r²SCAN with HSE06 band edges run on MgHgZn₂S₄ (I-42m), Hg vacancy defect (remark: further charges may be stable) finished: (2+/0) thermodynamic transition level above the valence band edge = 0.61 eV, (2+/0) thermodynamic transition level below the conduction band edge = 2.07 eV, (−/2−) thermodynamic transition level above the valence band edge = 1.33 eV, (−/2−) thermodynamic transition level below the conduction band edge = 1.34 eV
r²SCAN with HSE06 band edges run on Ge₂ON₂ (Cmc2₁), interstitial O (remark: further charges may be stable) finished: (0/2−) thermodynamic transition level above the valence band edge = 2.69 eV, (0/2−) thermodynamic transition level below the conduction band edge = 1.74 eV
PBE0 run on rutile germanium dioxide (P4₂/mnm), pair made of As replacing Ge and Sb replacing Ge finished: (2+/0) thermodynamic transition level above the valence band edge = 3.60 eV
r²SCAN with HSE06 band edges run on Y4Zr3O12 (P-1), Zr on Y's site, site 2i at 0.39 0.7 0.87 (remark: further charges may be stable) finished: (+/0) thermodynamic transition level above the valence band edge = 5.02 eV, (+/0) thermodynamic transition level below the conduction band edge = 0.81 eV, (0/2−) thermodynamic transition level above the valence band edge = 5.25 eV, (0/2−) thermodynamic transition level below the conduction band edge = 0.58 eV, (2−/3−) thermodynamic transition level above the valence band edge = 5.32 eV, (2−/3−) thermodynamic transition level below the conduction band edge = 0.50 eV
DD-RSH-CAM run on GeSi₇ (P-43m), Al replacing Ge finished: (0/−) thermodynamic transition level above the valence band edge = 0.05 eV, (0/−) thermodynamic transition level below the conduction band edge = 0.89 eV
HSE06 run on Hf₂ON₂ (I4/mmm), O-on-N antisite finished: (+/0) thermodynamic transition level above the valence band edge = 2.99 eV, (+/0) thermodynamic transition level below the conduction band edge = 0.04 eV
r²SCAN with HSE06 band edges run on luzonite-type InGa₃N₄, C replacing N finished: (0/−) thermodynamic transition level above the valence band edge = 1.25 eV, (0/−) thermodynamic transition level below the conduction band edge = 0.89 eV
r2SCAN run on monoclinic ZrO2 (P21/c), F on O's site next to interstitial F (remark: F_O–F_i can rearrange into a lower defect) finished: (+/0) thermodynamic transition level above the valence band edge = 0.05 eV, (0/−) thermodynamic transition level above the valence band edge = 4.29 eV
r²SCAN with HSE06 band edges run on Ba(AsF₆)F (P-1), H interstitial finished: (+/−) thermodynamic transition level above the valence band edge = 4.36 eV, (+/−) thermodynamic transition level below the conduction band edge = 2.03 eV
DD-RSH-CAM run on skippenite (Bi₂TeSe₂) (R-3m), Pb replacing Bi finished: (0/−) thermodynamic transition level above the valence band edge = 0.00 eV, (0/−) thermodynamic transition level below the conduction band edge = 1.08 eV
HSE06 run on a-La₄₀O₆₀ (at.%), Pt interstitial, mean of the individual site values (remark: this method failed its lab check; a learned potential made the glass) finished: (2+/0) thermodynamic transition level above the valence band edge = 2.17 eV, (2+/0) thermodynamic transition level below the conduction band edge = 2.59 eV
r²SCAN+rVV10 with HSE06 band edges run on Sr₂SnS₄ (Ama2), Sn-on-S antisite, direct coordinates 0.05 0.27 0.16, Wyckoff symbol 8c finished: (−/2−) thermodynamic transition level above the valence band edge = 3.08 eV, (−/2−) thermodynamic transition level below the conduction band edge = 0.53 eV